First-principles data

Task: estimate the r2SCAN+rVV10 result for Ca₂ZnBiSb (space group Cmc2₁).
Answer: C_V,m at 50 K 54.5 J/(mol K), C_V,m at 100 K 94.5 J/(mol K), C_V,m at 200 K 115.5 J/(mol K), C_V,m at 298 K 120.5 J/(mol K), C_V,m at 600 K 123.5 J/(mol K) and C_V,m at 1000 K 124.5 J/(mol K)

Q: What does r2SCAN+rVV10 give for SnBi (space group P4/nmm)?
A: The ΔE_hull is 86 meV atom⁻¹, the cohesive energy E_c is 2.92 eV/atom, the DOS at the Fermi level is 0.37 per eV per atom, the bare electronic specific heat coefficient γ is 1.74 mJ/(mol K²), the mass per unit volume is 8.77 g cm⁻³ and the ΔE_f with SOC is 0.111 eV/atom.

Task: estimate the r²SCAN result for Y₆Fe₂Au (space group Immm).
Answer: ΔE_hull 90 meV atom⁻¹, cohesive energy E_c 4.32 eV/atom, DOS at the Fermi level 0.85 per eV per atom, bare electronic specific heat coefficient γ 18.00 mJ/(mol K²), mass per unit volume 6.15 g cm⁻³ and ΔE_f with SOC -0.161 eV/atom

Task: estimate the r²SCAN result for TiV₃W₂ (space group P-3m1).
Answer: ΔE_hull 68 meV atom⁻¹, cohesive energy E_c 5.76 eV/atom, DOS at the Fermi level 0.52 per eV per atom, bare electronic specific heat coefficient γ 7.38 mJ/(mol K²), mass per unit volume 10.54 g cm⁻³ and ΔE_f with SOC 0.015 eV/atom

Task: estimate the r2SCAN, quasi-harmonic to first order, at constant pressure, with the electrons' part, if any result for EuGaSn (space group P63/mmc).
Answer: r2SCAN-calculated heat capacity Cp at 300 K 74.7 J/(mol K)

Q: What does PBEsol+DMFT give for MgTi2Pd3 (space group P4/mmm)?
A: The electronic specific heat coefficient C_el/T is 18.744 mJ/(mol K²).

Task: estimate the r2SCAN, quasi-harmonic to first order, at constant pressure, with the electrons' part, if any result for RbKLiFeF6 (space group F-43m).
Answer: r2SCAN-calculated heat capacity Cp at 300 K 234 J/(mol K)

Task: estimate the PBEsol result for Ru₃Pt (space group Pm-3m).
Answer: directionally averaged linear coefficient of thermal expansion (CTE) at 300 K 7.311 ppm/K, overall Grueneisen parameter (T = 300 K) 2.508, constant-pressure heat capacity at 300 K 98.72 J/(mol K) and entropy at 298.15 K 127.68 J/(mol K)

Task: estimate the r²SCAN result for La₂Pd₃PtGa₄ (space group P-4m2).
Answer: ΔE_hull 20 meV atom⁻¹, cohesive energy E_c 4.64 eV/atom, DOS at the Fermi level 0.65 per eV per atom, bare electronic specific heat coefficient γ 15.2 mJ/(mol K²), mass per unit volume 9.09 g cm⁻³ and ΔE_f with SOC -0.911 eV/atom

Q: What does r²SCAN give for CaAu₂GaSn (space group P4/nmm)?
A: The ΔE_hull is 24 meV atom⁻¹, the cohesive energy E_c is 3.56 eV/atom, the DOS at the Fermi level is 0.40 per eV per atom, the bare electronic specific heat coefficient γ is 4.75 mJ/(mol K²), the mass per unit volume is 9.31 g cm⁻³ and the ΔE_f with SOC is -0.563 eV/atom.

Task: estimate the r2SCAN+rVV10 result for HgCd₃Se₄ (space group P-43m).
Answer: C_V,m at 50 K 93.6 J/(mol K), C_V,m at 100 K 152.0 J/(mol K), C_V,m at 200 K 184.8 J/(mol K), C_V,m at 298 K 192.8 J/(mol K), C_V,m at 600 K 197.6 J/(mol K) and C_V,m at 1000 K 199.2 J/(mol K)

Task: estimate the r²SCAN result for Y₃Mg₃Ag₂Zn (space group P-62m).
Answer: ΔE_hull 7 meV atom⁻¹, cohesive energy E_c 3.04 eV/atom, DOS at the Fermi level 0.68 per eV per atom, bare electronic specific heat coefficient γ 14.49 mJ/(mol K²) and mass per unit volume 4.94 g cm⁻³

Task: estimate the r²SCAN result for Y5Pd4Cu (space group P4/mmm).
Answer: ΔE_hull 36 meV atom⁻¹, cohesive energy E_c 4.84 eV/atom, DOS at the Fermi level 0.61 per eV per atom, bare electronic specific heat coefficient γ 14.4 mJ/(mol K²) and mass per unit volume 7.28 g cm⁻³

Q: What does r²SCAN give for Cr₂Mn₄Ga₃C₃ (space group C2/c)?
A: The ΔE_hull is 0.0 meV atom⁻¹, the cohesive energy E_c is 4.43 eV/atom, the DOS at the Fermi level is 0.31 per eV per atom, the bare electronic specific heat coefficient γ is 8.6 mJ/(mol K²) and the mass per unit volume is 6.71 g cm⁻³.

Q: What does r²SCAN give for Pd2PtZn9 (space group P-1)?
A: The ΔE_hull is 65 meV atom⁻¹, the cohesive energy E_c is 2.59 eV/atom, the DOS at the Fermi level is 0.21 per eV per atom, the bare electronic specific heat coefficient γ is 5.9 mJ/(mol K²), the mass per unit volume is 9.72 g cm⁻³ and the ΔE_f with SOC is -0.326 eV/atom.

Q: What does r²SCAN give for Y4Pd2Ag (space group R-3m)?
A: The ΔE_hull is 81 meV atom⁻¹, the cohesive energy E_c is 4.48 eV/atom, the DOS at the Fermi level is 0.63 per eV per atom, the bare electronic specific heat coefficient γ is 10.43 mJ/(mol K²) and the mass per unit volume is 6.52 g cm⁻³.